First-principles data

LaNiPdZn [R3m]
functional: DFT (r2SCAN)
La-site V_zz: -10.0 ×10²¹ V/m²
La quadrupolar asymmetry parameter η_Q: 0.00
La quadrupolar coupling constant C_Q (absolute value): 49.9 MHz
highest zero-field quadrupole resonance frequency of the La nuclei: 10.7 MHz
Ni-site V_zz: 3.49 ×10²¹ V/m²
Ni quadrupolar asymmetry parameter η_Q: 0.00